DFT results

PBE+U predicts that chromium orthoniobate (CrNbO4) (I41md) has a conventional cell volume of 274.8 Å³ and a number of atoms in the cell of 24. PBEsol predicts that Mg2ZnNi intermetallic (P4/mmm) has a conventional cell volume (4 atoms) of 60.69 Å³.